First-principles data

Potassium hopping between interstitial positions in ZnTe (q=+1) was studied in HSE06 (remark: The lowest form's or the saddle's largest moves, in the smaller cell and then in HSE06, add up to over 0.8 Å, so HSE06's value is less sure; this method missed its lab check), where its migration energy for three-dimensional diffusion equals 1.08 eV.

Within RPA+ on r2SCAN's orbitals, Br migration by the interstitial mechanism in GaAs (zinc-blende, charge +1) (remark: not checked against measurements) is found to have a migration energy for three-dimensional diffusion of 1.12 eV.

Within HSE06 on a learned potential's paths, La migration by the vacancy mechanism in tetragonal LaVO4 (I41/amd) (charge: 3, path: the easiest) is found to have a migration barrier Em of 1.95 eV.

Chromium hopping between interstitial positions in rutile GeO2 (#136) (q=+3, unpaired electrons: 3) was studied in HSE06, where its ΔEm ([1 0 0] direction) equals 1.74 eV.

Within HSE06, Au migration by the interstitial mechanism in ZrO2 (monoclinic, charge +3) (remark: this method missed its lab check) is found to have a migration energy barrier Em within the (1 0 0) plane of 3.52 eV.

Silver hopping between interstitial positions in bulk 2H-WSe2 (q=+1) was studied in RPA+ on r2SCAN's orbitals (remark: this method missed its lab check), where its migration energy barrier Em within the (0 0 1) plane equals 0.57 eV.

Calcium hopping between interstitial positions in ZnSe (q=+2) was studied in r2SCAN (remark: this method missed its lab check), where its migration energy for three-dimensional diffusion equals 1.09 eV.

Within RPA+ on r2SCAN's orbitals, copper hopping between interstitial positions in bixbyite Sc2O3 (q=+2, unpaired electrons: 1) (remark: this method missed its lab check) is found to have a migration energy for three-dimensional diffusion of 0.76 eV.

Beryllium hopping between interstitial positions in polar orthorhombic HfO2 (#29) (q=+2) was studied in r2SCAN, where its ΔEm ([0 0 1] direction) equals 0.85 eV, its upper limit on E_mig for (0 1 0) in-plane diffusion equals 1.23 eV and its upper-bound migration barrier for 3D percolation equals 2.81 eV.

Within CCSD(T) embedded in RPA+, Ni migration by the interstitial mechanism in Cu2O (cuprite, charge +1, unpaired electrons: 1) (remark: The program warned of embedding_open_shell_cut; this method missed its lab check) is found to have a migration energy for three-dimensional diffusion of 0.35 eV.

O migration by the vacancy mechanism in O1-NiO2 (P-3m1) (charge: -2, path: the easiest) was studied in HSE06 on a learned potential's paths, where its migration barrier Em equals 2.44 eV.

Within r2SCAN on a learned potential's paths, migration of the copper vacancy in Cu4CdZnSn2S8 (#111) (ion charge: 1, path: the easiest) is found to have a migration barrier Em of 1.09 eV.